DFT results

Ti₂CrTl₂S₆ (space group P-1, triclinic) was studied in DFT-r2SCAN, where its total magnetic moment per formula unit equals 0.00 μB.
Within DFT-r2SCAN, Pt₃IrW₂V₂ (space group I-4m2, tetragonal) is found to have a total magnetic moment per formula unit of 0.00 μB.
TlNdSe2 (space group R-3m) was studied in r2SCAN+rVV10 (remark: 4f moments left out), where its total magnetic moment per formula unit equals 0.00 μB.
NiVBaAsP (space group C222₁, orthorhombic) was studied in DFT-PBEsol (remark: another spin order may be lower), where its total magnetic moment per formula unit equals 0.98 μB.
Pd₄Fe (space group I4/m, tetragonal) was studied in r2SCAN+SOC, where its total magnetic moment per formula unit equals 4.56 μB.
Within DFT-r2SCAN, Zn₃Ni₂₀B₆ (space group Fm-3m, cubic) is found to have a total magnetic moment per formula unit of 0.00 μB.
Within PBE+U, CrCa₂As₂O₉ (space group P2₁/m, monoclinic) (remark: another spin order may be lower) is found to have a total magnetic moment per formula unit of 2.00 μB.
NiCoRuCu (space group F-43m, cubic) was studied in vdW-DF-cx (remark: another spin order may be lower), where its total magnetic moment per formula unit equals 3.57 μB.
Within rev-vdW-DF2, MnSbS₃ (space group C2/m, monoclinic) is found to have a total magnetic moment per formula unit of 0.00 μB.
Within DFT-r2SCAN, Al₃Ru₆Fe₂Li (space group Immm, orthorhombic) is found to have a total magnetic moment per formula unit of 0.00 μB.
Within DFT-r2SCAN, FeCa₂LiN₂ (space group P4₂/mnm, tetragonal) is found to have a total magnetic moment per formula unit of 0.00 μB.
Within r2SCAN+D4, AuI₂Br (space group P2₁/c, monoclinic) is found to have a total magnetic moment per formula unit of 0.00 μB.
Within r2SCAN+rVV10, PtRb₅As₂ (space group P6₃/mmc, hexagonal) is found to have a total magnetic moment per formula unit of 0.00 μB.
perovskite TiSmO₃ was studied in DFT-r2SCAN (remark: 4f moments left out; the magnetic order is undecided), where its total magnetic moment per formula unit equals 1.0 μB.
Sb₃SeBr₇ (space group P3m1, trigonal) was studied in optB86b-vdW, where its total magnetic moment per formula unit equals 0.00 μB.
Within WC, D03 Fe₃Ge is found to have a total magnetic moment per formula unit of 5.52 μB.
Within DFT-r2SCAN, Sn₂Th₆As (space group P-62m, hexagonal) is found to have a total magnetic moment per formula unit of 0.00 μB.
Within DFT-r2SCAN, Cu5Sn2 (space group Cmcm) is found to have a total magnetic moment per formula unit of 0.00 μB.
Within rev-vdW-DF2, AlYCO (space group P6₃mc, hexagonal) is found to have a total magnetic moment per formula unit of 0.00 μB.
EuTiO3 (space group I4/mcm) was studied in DFT-r2SCAN (remark: other calculations of this phase find no net moment), where its total magnetic moment per formula unit equals 6.97 μB.
Pt₇Y₆Ca₄Si₃ (space group Amm2, orthorhombic) was studied in r2SCAN+rVV10, where its total magnetic moment per formula unit equals 0.00 μB.
Within DFT-PBEsol, VZr₃HfO₁₀ (space group R3m, rhombohedral) (remark: another spin order may be lower) is found to have a total magnetic moment per formula unit of 1.00 μB.
Within rev-vdW-DF2, Hf₂MgN₂S₂ (space group R-3m, rhombohedral) is found to have a total magnetic moment per formula unit of 0.00 μB.
Within DFT-r2SCAN, tristrontium diarsenate (space group R-3m, rhombohedral) is found to have a total magnetic moment per formula unit of 0.00 μB.